DFT results

OsSi15C16 (Cm) by r2SCAN meta-GGA → volume of the unit cell 673.9 Å³, number of formula units Z 2
InGa2 (I4/mmm) by SevenNet-l3i5 (machine-learned potential) (remark: doubtful: it relaxed to a cell whose proportions differ from the given one's by over 8%) → unit cell volume 133.0 Å³, number of formula units Z 2
SrCd3S4 (P4/mmm) by r2SCAN meta-GGA → unit-cell volume (Z = 1) 177.7 Å³, volume per atom 22.21 Å³
Ga3P2Sb (I-4m2) by PBE+D3 → unit cell volume (12 atoms) 282.6 Å³, volume per atom 23.55 Å³
Sr2SnO2S2 (C2/m) by SevenNet-l3i5 (machine-learned potential) → unit cell volume 285.8 Å³, number of atoms in the cell 14
Cs2V2HBr5 (Amm2) by r²SCAN+U → unit-cell volume (Z = 2) 618.4 Å³
SrBrI (C2/m) by vdW-DF → volume of the conventional unit cell 505.6 Å³, number of formula units Z 4
YBiCo2Se5 (P21/m) by r²SCAN+rVV10 → conventional cell volume 898.2 Å³, number of formula units Z 4
PdAuSn6 (R-3) by r2SCAN meta-GGA → volume of the conventional unit cell (hexagonal axes) 596.1 Å³, number of formula units Z 3
Hg2PoF5 (P41212) by r²SCAN+rVV10 → unit-cell volume 580.8 Å³, number of formula units Z 4
MnP-type PtSi by OFR2 → conventional cell volume (8 atoms) 119.9 Å³
Sm2MnTiO6 (P21/c) by r²SCAN+U → unit cell volume 243.4 Å³, number of formula units Z 2
ZrTiI8 (C2) by MACE-MPA-0+D3(BJ) (machine-learned potential) → cell volume V 769.8 Å³, number of atoms in the cell 20
GeSSe (P3m1) by PBEsol+D3 → unit cell volume 60.30 Å³, number of atoms in the cell 3, volume per atom 20.10 Å³
Ra3Ga3NbSi2O14 (P321) by r2SCAN meta-GGA → cell volume V (Z = 1) 341.6 Å³
AcFeO3 (Imma) by r2SCAN meta-GGA → conventional cell volume (20 atoms) 252.4 Å³